{"compound": "LiHgPO4", "space_group": "P-421m", "method": "r2SCAN meta-GGA", "shear modulus G [GPa]": 29.6, "E-modulus [GPa]": 79.7, "Poisson ratio": 0.35, "ρ_calc [g cm⁻³]": 5.86, "B [GPa]": 78.9, "universal anisotropy": 1.4}